orthorhombic Hf2SnGeO8 (Cmmm) by r²SCAN+rVV10 => calculated Eg^dir 2.598 eV
orthorhombic Ho3Ru2Ge3 (Cmcm) by DFT (r2SCAN) (remark: 4f moments left out) => magnetic moment per atom 0.00 μB/atom
Rb3RhF6 (R-3) by DFT (LDA) => c11 68.54 GPa, c12 45.03 GPa, c13 31.48 GPa, c33 48.75 GPa, c44 8.97 GPa, highest zone-center phonon frequency of the computed cell 553.4 cm-1
orthorhombic LaGe5 (Immm) by DFT (r2SCAN) => avg. on-site spring constant k of La 86 N/m, avg. on-site spring constant k of Ge 78 N/m
wurtzite SiGe (P63mc) by rSCAN => calculated bandgap 0.66 eV [expt.: Si0.5Ge0.5 (alloy, amorphous): optical gap = 1.43 eV (film, hydrogenated a-Si,Ge:H, about 50 at.% Ge, magnetron sputtered, Tauc plot)]
CuIn3P2Te2 (P-4m2) by hybrid DFT (HSE06) => calculated minimum direct energy gap 0.81 eV, calculated band-gap energy (incl. SOC) 0.64 eV, calculated lowest direct energy gap with spin–orbit effects 0.64 eV
FePt2In (P4/mmm) by DFT (r2SCAN) (remark: not the ground state) => frequency of the lowest Γ-point optical mode (negative values denote imaginary frequencies) 66.42 cm-1
monoclinic K2MnP2S6 (0 1 0) surface (P21/c), K termination above S, from the bulk band edges by hybrid DFT (HSE06) => surface IP 5.12 eV
Ga22.6Sn10.8Hf3.7O62.9 glass by r²SCAN+rVV10 (remark: a learned potential made the glass; this method failed its lab check; its conductivities tend to be low) => AF thermal conductivity at 600 K 0.976 W/(m K)
CeCdI6 (P-31m) by r²SCAN+rVV10 => 5d orbital population per Ce atom (occupied states) 2.2, 4f orbital population per Ce atom (occupied states) 1.1, band center ε_4f − E_VBM of occupied Ce states -0.79 eV, 4d orbital population per Cd atom (occupied states) 10, band center ε_4d − E_VBM of occupied Cd states -7.97 eV, 5p orbital population per I atom (occupied states) 5.3
monoclinic Na2BiSbO4 (C2) by DFT (r2SCAN) => closest Sb–O contact distance 1.96 Å, closest Bi–O contact distance 2.11 Å, closest Na–O contact distance 2.31 Å
trigonal Ba4AlIn3Sn4H4 (P3m1) by DFT (r2SCAN) => directional harmonic mean hole mass ⟨1/mh*⟩⁻¹ 0.089 mₑ, formation energy referenced to the P3m1 phases of BaInSnH and BaAlSnH 1.047 meV/atom